Q: What does r²SCAN give for Au₃Cu₅ (Cmmm)?
A: The conventional cell volume is 221.2 Å³ and the number of atoms in the cell is 16.

Q: What does TM give for delta-Pd2Al3 (P-3m1)?
A: The volume of the conventional unit cell (Z = 1) is 78.78 Å³.